Calculated properties

crystal & space group & system & functional & remark & result & expt. \\
\hline
NiIr3B3 & R-3 & - & DFT-r2SCAN & - & Ni 3d projected DOS at the Fermi level (states/eV per Ni atom) 0.48; Ir 5d projected DOS at the Fermi level (states/eV per Ir atom) 0.58; B 2p projected DOS at the Fermi level (states/eV per B atom) 0.088 & - \\
Ca3Y2Sb4 & P21 & - & DFT-r2SCAN & - & net magnetic moment μ 0.0 μB/atom & - \\
ordered AlP0.6Sb0.4 & R3m & (10-10) biaxial strain, ε_∥ = -4.5%, ε_⊥ = 0 & DFT-PBEsol & without LO-TO splitting & highest optical phonon frequency at Γ 479 cm-1 & - \\
Sc2Pt2Ga3Sn & Cm & - & DFT-r2SCAN & - & elastic constant C44 82.3 GPa; elastic constant C55 66.1 GPa; elastic constant C66 47.5 GPa; elastic constant C15 0.3 GPa; elastic constant C25 -1.2 GPa; elastic constant C35 5.6 GPa & - \\
Co2Sn3Te3 & R-3 & - & r2SCAN shifted to the HSE06 gap & - & static refractive index n(0) 4.39; high-frequency dielectric constant 19.3; refractive index n (λ = 589 nm) 5.61; Δn (long-wavelength limit) 0.034; double refraction for 589 nm light 0.080; photon energy hν at the 1 per micron onset of direct absorption 1.19 eV & - \\
Ba2SrSi6O12N2 & P-3 & - & DFT-r2SCAN & without LO-TO splitting & highest optical phonon frequency at Γ 1067 cm-1 & - \\
osmium sesquisilicide & Pbcn & with r2SCAN cell and atomic positions & RPA & - & enthalpy of formation -0.4 eV atom⁻¹ & formation enthalpy = -49.5 kcal/mol, or -0.429 eV/atom (298 K) \\
LaCu2InGe & P4/nmm & - & DFT-r2SCAN & - & bare Drude plasma energy 4.96 eV; smallest eigenvalue of the unscreened plasma frequency tensor 4.46 eV; lowest volume plasmon energy E_p 13.18 eV; opaque-surface solar absorptance α_sol 44 %; light transmittance τ_v of a 10 nm layer 28 %; width of the hyperbolic frequency range 0.00 eV & - \\
Ba2LaInO5 & Cmc21 & - & DFT-r2SCAN & signs depend on the cell's orientation & second-order non-linear optical coefficient d31 -1.92 pm/V; second-order non-linear optical coefficient d32 1.00 pm/V; second-order non-linear optical coefficient d33 -0.27 pm/V & - \\
Ag2AlS3 & Imm2 & - & DFT-r2SCAN & - & elastic constant C44 21.0 GPa; elastic constant C55 22.3 GPa; elastic constant C66 7.0 GPa & - \\
Hf6CuZn5 & Immm & - & DFT-r2SCAN & - & ε_2 at 0.5 eV excluding the intraband (Drude) term 12; ε_2 at 0.75 eV excluding the intraband (Drude) term 29; ε_2 at 1 eV excluding the intraband (Drude) term 30; ε_2 at 1.25 eV excluding the intraband (Drude) term 28; ε_2 at 1.5 eV excluding the intraband (Drude) term 30; ε_2 at 2 eV excluding the intraband (Drude) term 24 & - \\
Cu2CdGeTe2Se2 & C2 & Li_{Cd} defect, growth conditions most conducive to defect formation & r2SCAN+rVV10 with HSE06 band edges & - & formation energy ΔE_f with the Fermi level at the center of the bandgap 0.26 eV & - \\
Ca3GaO & Pm-3m & -1.6% equibiaxial strain in (001) & TM & doubtful: the k-mesh, or the interpolation on it, may be too coarse & E(ε) − E(0) 4.468 meV per atom; ⟨σ_∥⟩ (tension positive) -1.690 GPa & - \\
Ca2RhB & C2/m & - & r2SCAN+rVV10 & - & E_exf per unit area 80.0 meV Å⁻²; energy of exfoliation 241 meV per atom; monolayer density of states at the Fermi level 0.59 per eV per atom; work function of the layer 3.43 eV; monolayer thickness excluding van der Waals radii 5.04 Å & - \\
ScAu/diamond(001) contact & - & - & DFT-r2SCAN & - & interface energy E_int 2.44 J m⁻² & - \\
Tl2(IO3)3 & P-1 & - & DFT-r2SCAN & - & r2SCAN-calculated gap in the absence of spin-orbit effects 2.27 eV & - \\
C7H9NO & Pc & - & r2SCAN+rVV10 & - & size of the N NMR quadrupolar coupling C_Q 3.90 MHz; highest zero-field quadrupole resonance frequency of the N nuclei 3.20 MHz & - \\
Cs2AgCl7 & C2/m & neutral Cl vacancy (4-fold site), 30-atom cell & DFT-r2SCAN & - & net magnetic moment of the simulation cell (spin only) 1 Bohr magnetons; largest local magnetic moment (spin contribution) 0.154 Bohr magnetons & - \\
Cs3K2YF9 & P-3m1 & - & DFT-r2SCAN & - & occupation n_5p per Cs atom 5.9; band center ε_5p − E_F of occupied Cs states -4.96 eV; occupation n_3p per K atom 6.0; band center ε_3p − E_F of occupied K states -9.01 eV; occupation n_4d per Y atom 1.0; band center ε_4d − E_F of occupied Y states -1.44 eV & - \\
UCl3·7H2O & P-1 & - & r2SCAN+rVV10 & - & occupation n_6d per U atom 1.1; occupied U 6d band centre relative to the VBM -7.13 eV; occupation n_5f per U atom 3.2; occupied U 5f band centre relative to the VBM -0.07 eV; occupation n_2p per O atom 4.9; occupied O 2p band centre relative to the VBM -7.99 eV & - \\
VFePd2 & P4/mmm & - & DFT-r2SCAN & - & net magnetization 0.16 T; spin polarization P at the Fermi energy -85 % & - \\
Re3N & P-6m2 & - & DFT-r2SCAN & - & intraband plasma frequency 6.29 eV; RMS Fermi velocity 6.70 ×10⁵ m/s; λ × ρ_0 8.48 ×10⁻¹⁶ Ω m²; lowest Drude plasma frequency 5.74 eV; maximum Drude plasma frequency 7.27 eV; electrical resistivity times electron mean free path (ρ·λ) for transport along the best axis 6.20 ×10⁻¹⁶ Ω m² & - \\
WMoSe2S2 & P-6m2 & Cr_{W} defect & r2SCAN+rVV10 with HSE06 band edges & - & PL FWHM (300 K, hole capture, initial charge -1) 0.22 eV & - \\
rock-salt tantalum carbide & Fm-3m & migration of the Re_{Ta}–V_{Ta} pair & DFT-r2SCAN & The lowest form has the vacancy as far from the guest as the definition allows, so they may repel, and be kept together only by the definition & three-dimensional migration energy 4.69 eV; highest solute-jump saddle-point energy E_sp 3.92 eV & - \\
MgMnTe2 & P-3m1 & - & r2SCAN+rVV10 & - & enthalpy of formation -0.8 eV atom⁻¹ & - \\
Th(NO3)2(OH)2·2H2O & C2/c & - & r2SCAN+rVV10 & - & B_0 42 GPa & - \\
La2Au3Ga4Sn & P-4m2 & - & DFT-r2SCAN & - & Re ε_r at 633 nm wavelength -2.0; imaginary part of the relative permittivity at 633 nm 23 & - \\
K4LiPu3O12 & Im-3m & - & DFT-r2SCAN & - & 300 K effective density of valence-band states N_V 1.9e+20 cm⁻³; energy separation to the next valence band of the same spin 0.01 eV; magnitude of the VBM offset between spin channels 1.01 eV & - \\
Cu5MnO4 & C2/m & - & r2SCAN+U & - & density 6.50 g/cm3; signed distance to the hull of all other phases (positive above) 44 meV per atom; electronic density of states at the Fermi level N(E_F) 0.07 per eV per atom & - \\
Rb2LiBaBr5 & Cmc21 & - & r2SCAN+rVV10 & - & avg. Bader charge (Rb) 0.84 e; avg. Bader charge (Li) 0.90 e; avg. Bader charge (Ba) 1.55 e; avg. Bader charge (Br) -0.83 e & - \\
Rb2PuTa2O7 & I4/mmm & - & r2SCAN+U & - & volume-normalised absorption cross-section of a small spherical particle in water over 400–700 nm 2.6 μm²/μm³; volume-normalised absorption cross-section of a small spherical particle in water over 700–1350 nm 14 μm²/μm³ & - \\
silver dimolybdate & P-1 & Fe_{Mo} defect, crystallographic site 2i, (x, y, z) = (0.33, 0.32, 0.75) & r2SCAN with HSE06 band edges & - & PL FWHM (300 K, hole capture, initial charge -2) 0.52 eV & - \\